DFT results

At the r2SCAN's bands fitted to HSE06's (with spin-orbit coupling) level, RbAu (rubidium auride) (space group No. 225) (temperature: 300, bands: hse06, carriers: holes, doping: 19) shows a band gap of the bands used, in HSE06 with spin-orbit coupling of 2.52 eV. According to r2SCAN's bands fitted to HSE06's (with spin-orbit coupling), Mg2ZnTe3 (space group Cc) has a band gap of the bands used, in HSE06 with spin-orbit coupling of 2.58 eV.